DFT results

* LaNi2BiAs (space group P4/nmm, no. 129): r2SCAN meta-GGA cell volume V 195.5 Å³, number of formula units Z 2
* Ba2NiAgN (space group P4/mmm): optB88-vdW cell volume V 120.0 Å³, number of atoms in the cell 5
* CoIn8 (space group P-62m, no. 189): PET-OMat-S (machine-learned potential) cell volume V (Z = 1) 221.0 Å³, volume per atom 24.56 Å³
* Cu2Pt (space group P-3m1, no. 164): DFT-LDA cell volume V (Z = 1) 37.29 Å³, volume per atom 12.43 Å³
* BaSrMgGa2P4 (space group Cm, no. 8): DFT (PBEsol) cell volume V 400.1 Å³, number of atoms in the cell 18
* Ga3AlP2As2 (space group R3m): PBE0 cell volume V (hexagonal axes) 518.5 Å³, number of formula units Z 3
* CoAg (space group P-6m2, no. 187): DFT-LDA cell volume V (Z = 1) 26.54 Å³
* CaBa2Br6 (space group R-3m, no. 166): rVV10 cell volume V (hexagonal axes) 1017 Å³, number of formula units Z 3, volume per atom 37.67 Å³